Computed values

At the perturbation theory (r²SCAN) level, InBr$_{2}$ (Pnna, orthorhombic) shows an electronic permittivity, as AMSET was given it of 4.0.
At the perturbation theory (r²SCAN) level, Zn$_{4}$SeS$_{3}$ (R3m, rhombohedral) shows an electronic permittivity, as AMSET was given it of 5.7.
At the perturbation theory (r²SCAN) level, KMo$_{2}$O$_{4}$ (P$\bar{1}$, triclinic) (temperature: 900, bands: hse06, carriers: electrons, doping: 19) shows an electronic permittivity, as AMSET was given it of 7.0.
At the perturbation theory (r²SCAN) level, NaBeSb (P6$_{3}$/mmc, hexagonal) (temperature: 900, bands: hse06, carriers: electrons, doping: 19) shows an electronic permittivity, as AMSET was given it of 8.6.
According to perturbation theory (r²SCAN), SiTe (Cmc2$_{1}$, orthorhombic) has an electronic permittivity, as AMSET was given it of 10.7.
According to perturbation theory (r²SCAN), MgSb$_{2}$Te$_{4}$ (R$\bar{3}$m, rhombohedral) has an electronic permittivity, as AMSET was given it of 19.9.
According to perturbation theory (r²SCAN), Ag$_{2}$InAlTe$_{4}$ (I$\bar{4}$, tetragonal) (temperature: 600, bands: hse06, carriers: holes, doping: 19) has an electronic permittivity, as AMSET was given it of 8.5.